r2SCAN gives ThCr2Si2-type SmIr2Si2 (remark: without LO-TO splitting) a maximum zone-center phonon frequency (no LO-TO splitting) of 454 1/cm.